Ca₃Ag₆In₅ (Immm, no. 71) was studied in DFT (r2SCAN), where its cell volume equals 644.6 Å³ and its number of atoms in the cell equals 28. Ni₂Ti₄O₉F₂ (C2/m, no. 12) was studied in PBE+U, where its conventional cell volume (Z = 2) equals 462.7 Å³ and its volume per atom equals 13.61 Å³. Within vdW-DF-C09, Mn₂Rh₃Sb (P-3m1, no. 164) is found to have a volume of the conventional unit cell of 88.64 Å³ and a number of formula units Z of 1. CsMgCuSe2 (Cmme) was studied in PET-OMat-S (machine-learned potential), where its volume of the unit cell (Z = 4) equals 594.3 Å³. 9R Li (R-3m) was studied in MEAM (force field), where its unit cell volume (hexagonal axes) equals 191.3 Å³ and its number of atoms in the cell equals 9. germanium disulfide (P6₂22, no. 180) was studied in r²SCAN+rVV10, where its unit cell volume equals 258.9 Å³ and its number of atoms in the cell equals 9. Within DFT-PBE, Sr₂Pt₂Zn (Immm, no. 71) is found to have a conventional cell volume of 239.4 Å³ and a number of formula units Z of 2. Within HSE06+D3, massicot (lead(II) oxide) is found to have a cell volume of 147.8 Å³ and a number of formula units Z of 4. Within DFT (r2SCAN), Rb₂InBiBr₄Cl₂ (P1, no. 1) is found to have a cell volume (Z = 1) of 383.7 Å³. Within GAM, Au2AgZn (P4/mmm) is found to have a cell volume of 71.56 Å³ and a number of atoms in the cell of 4. Within HSE06+D3, BeS (P-3m1) is found to have a volume of the conventional unit cell (Z = 2) of 63.08 Å³. Ba₂FeH₆ (Fm-3m, no. 225) was studied in MS-B86bl, where its volume of the conventional unit cell (36 atoms) equals 491.5 Å³. Within PBEsol+D4, Li₆OTe₂ (P-3m1, no. 164) is found to have a unit cell volume of 141.2 Å³ and a number of formula units Z of 1. TiVC₂ (Fd-3m, no. 227) was studied in GFN1-xTB (tight binding), where its conventional cell volume equals 581.4 Å³, its number of atoms in the cell equals 64 and its volume per atom equals 9.085 Å³. Within DFT (r2SCAN), K₂Cu₃O₄ (C2/m, no. 12) is found to have a unit cell volume of 288.5 Å³ and a number of atoms in the cell of 18. Within PET-OMat-S (machine-learned potential), BSiGeAs (P-4, no. 81) is found to have a volume of the conventional unit cell (16 atoms) of 278.1 Å³ and a volume per atom of 17.38 Å³. Within r²SCAN+rVV10, LaCoSn₆ (P4/mmm, no. 123) is found to have a unit cell volume of 207.0 Å³ and a number of formula units Z of 1. Within DFT-PBEsol, YInHf₂O₇ (Imma, no. 74) is found to have a cell volume (Z = 4) of 556.6 Å³ and a volume per atom of 12.65 Å³. Within PET-OMat-S (machine-learned potential), WMoN2 (P3m1) is found to have a volume of the unit cell (8 atoms) of 81.54 Å³. ZrW₂B₆ (R-3m, no. 166) was studied in DFT (r2SCAN), where its unit cell volume (hexagonal axes, Z = 3) equals 256.0 Å³. Within DFT-PBEsol, CaMg₂Ge₂ (I4/mmm, no. 139) is found to have a unit cell volume (Z = 2) of 218.9 Å³. Within r²SCAN+rVV10, RbP₂N₃Se (P2₁, no. 4) is found to have a volume of the unit cell (Z = 2) of 239.3 Å³ and a volume per atom of 17.09 Å³. silver dichromate (P-1, no. 2) was studied in DFT (r2SCAN), where its unit-cell volume (Z = 2) equals 301.8 Å³. Ni₃Rh₄Si (I4/mmm, no. 139) was studied in DFT (r2SCAN), where its unit-cell volume equals 198.4 Å³, its number of atoms in the cell equals 16 and its volume per atom equals 12.40 Å³.